1. A15 Ta3Sn: r²SCAN specific heat capacity at room temperature 0.152 kJ/(kg K), Cel 2.8 J/(mol K)